We ran B3LYP on pyrite-type ruthenium diselenide (single point on the r2SCAN geometry) and found that its calculated least direct gap is 1.84 eV.

When Ba1 In2 Rh2 in C2/m, No. 12 is calculated with DFT-r2SCAN, the shear modulus is 25.7 GPa, the Young's modulus is 67.3 GPa, the Poisson ratio is 0.31, the density is 7.80 g/cm³, the hydrostatic bulk modulus is 54.6 GPa and the universal anisotropy index is 0.92.

We ran the RPA on formation and cohesion (on r2SCAN's orbitals) on SeO3 (selenium trioxide) in Ama2, No. 40 and found that its cohesive energy by the RPA is 2.84 eV per atom.

When Zr12InAl3 in P4/mmm is calculated with DFT-r2SCAN, the shear modulus is 57.7 GPa, the Young's modulus is 145 GPa, the Poisson ratio is 0.26, the density is 6.29 g/cm³, the hydrostatic bulk modulus is 102 GPa and the universal anisotropy index is 0.70.